First-principles data

We ran r²SCAN+rVV10 with HSE06 band edges on Te on Cd's site in Cd3ZnTe4 (I-42m) (site 4d at 0 0.5 0.25, in the growth that favours it most) and found that its formation energy with Fermi level in mid gap is 1.53 eV.
We ran r²SCAN+rVV10 with HSE06 band edges on S on W's site in 3R-WS2 (R3m) (in the growth that favours it most) and found that its formation energy with Fermi level in mid gap is 3.22 eV.